r2SCAN run on rhombohedral Pb₃Sn₂SSe₄ [R3m, #160] finished: volume of the conventional unit cell (hexagonal axes) = 840.8 Å³, number of formula units Z = 3
PET-OMat-S (machine-learned potential) run on PtAl4Si [P4/mmm] finished: volume of the conventional unit cell = 106.0 Å³, number of atoms in the cell = 6
r2SCAN run on rhombohedral MgGe₃S₂Se₂ [R-3m, #166] finished: conventional cell volume (hexagonal axes) = 495.3 Å³, number of atoms in the cell = 24
r2SCAN+U run on tetragonal Sr₃Cu₂Mo₄O₁₆ [P-4, #81] finished: unit cell volume = 353.0 Å³, number of atoms in the cell = 25
rev-vdW-DF2 run on trigonal FrRbAg₂Te₂ [P-3m1, #164] finished: volume of the conventional unit cell = 216.2 Å³, number of formula units Z = 1
MS-PBEl run on hexagonal HfSiC₂ [P6₃mc, #186] finished: unit cell volume (8 atoms) = 105.5 Å³
r2SCAN run on orthorhombic Cu₂RhTiO₆ [Ibca, #73] finished: cell volume V = 831.2 Å³, number of formula units Z = 8
r2SCAN run on rhombohedral Ho₅Ru₂Cu₃ [R-3m, #166] finished: cell volume (hexagonal axes) = 587.7 Å³, number of atoms in the cell = 30
r2SCAN+rVV10 run on CaCu5-type YCu₅ finished: cell volume = 86.16 Å³, number of formula units Z = 1, volume per atom = 14.36 Å³
r2SCAN+rVV10 run on trigonal GeSiCl [P-3m1, #164] finished: unit cell volume = 145.1 Å³, number of atoms in the cell = 6, volume per atom = 24.19 Å³
PBEsol run on tetragonal BaVNiSb₂ [I-4m2, #119] finished: cell volume V = 240.3 Å³, number of formula units Z = 2
HSE12s+SOC run on tetragonal ZrTiCo₂Cu₂In₂ [P-4m2, #115] finished: volume of the conventional unit cell = 125.2 Å³, number of formula units Z = 1
SevenNet-l3i5 (machine-learned potential) run on orthorhombic TaNbAsP [Imm2, #44] finished: unit cell volume (8 atoms) = 136.2 Å³
r2SCAN+rVV10 run on monoclinic Pd(NO₃)₂ [P2₁/c, #14] finished: unit cell volume = 211.0 Å³, number of formula units Z = 2
PBE run on CoNiSi4 [P4/mmm] finished: volume of the conventional unit cell (6 atoms) = 77.97 Å³, volume per atom = 13.00 Å³
vdW-DF3-opt2 run on CsCl-type CaTe finished: volume of the conventional unit cell = 58.64 Å³, number of atoms in the cell = 2, volume per atom = 29.32 Å³